{"formula": "hexagonal barium molybdenum antimonide BaMo3Sb3", "sg": "No. 176", "case": "element: Sb", "xc": "r2SCAN", "main component V_zz of the antimony EFG tensor [10²¹ V/m²]": 16.00, "asymmetry parameter of the electric field gradient at the antimony site": 0.25, "C_Q(¹²¹Sb) [MHz]": 210.1, "¹²¹Sb NQR frequency ν_2 (±3/2 ↔ ±5/2) [MHz]": 62.3}